DFT results

InGa5As6 (P3m1, trigonal) by GGA-PBEsol -> volume of the conventional unit cell (12 atoms) 283.0 Å³
Rb2MgCrH6 (P-3m1, trigonal) by r2SCANh -> unit-cell volume 158.0 Å³, number of formula units Z 1
V3Mo (C2/m) by SOGGA -> cell volume V 107.7 Å³, number of formula units Z 2
CoPd3Ni3 (Imm2, orthorhombic) by PET-OMat-S (machine-learned potential) -> volume of the conventional unit cell (14 atoms) 180.4 Å³